Formula & Symmetry & Theory & Result \\
\hline
V2TaWGe8 & P-1 & N12 & cell volume V 176.2 Å³; number of formula units Z 1; volume per atom 14.68 Å³ \\
VIr3 & Pm-3m & PBE & cell volume V (4 atoms) 56.28 Å³ \\
lanthanum fluoroselenide (LaSeF) & #187 & PBEsol & cell volume V 61.99 Å³; number of formula units Z 1; volume per atom 20.66 Å³ \\
CaV₂PdO₈ & #147 & PET-MAD-S 1.6 (machine-learned potential) & volume of the unit cell (12 atoms) 159.1 Å³; volume per atom 13.25 Å³ \\
FeCoAl₂ & #225 & MS2 & conventional cell volume 183.2 Å³; number of atoms in the cell 16 \\
LaTiO₂Te & #123 & PBEsol & unit cell volume (Z = 1) 90.85 Å³ \\
Cs3Ba2SrBi3 & Amm2 & r2SCAN+rVV10 & volume of the unit cell (18 atoms) 852.7 Å³ \\
MgAuAl & Cmcm & PET-OMAD-S (machine-learned potential) & volume of the unit cell 214.7 Å³; number of formula units Z 4 \\
U₂IrZn₃ & #63 & r2SCAN & unit cell volume 925.9 Å³; number of formula units Z 8 \\
YBa2NbO6 & P4/mmm & SevenNet-l3i5 (machine-learned potential) & volume of the unit cell 158.4 Å³; number of formula units Z 1 \\
AgSiAs & #160 & PET-OMat-S (machine-learned potential) & cell volume (hexagonal axes, Z = 3) 214.4 Å³ \\
AcAgTe₂ & #113 & r2SCAN+rVV10 & conventional cell volume (Z = 2) 288.2 Å³ \\
Ta₂WGe₂ & #127 & r2SCAN & unit-cell volume 160.5 Å³; number of formula units Z 2; volume per atom 16.05 Å³ \\
Sr₃Al₃Ge₂SbO₁₄ & #150 & r2SCAN & cell volume V (23 atoms) 302.2 Å³ \\
MoSi₃C₄ & #156 & GFN1-xTB (tight binding) & unit cell volume 96.03 Å³; number of atoms in the cell 8 \\
zirconium trisulphide (ZrS₃) & #63 & r2SCAN+D3(BJ) & conventional cell volume (16 atoms) 338.9 Å³ \\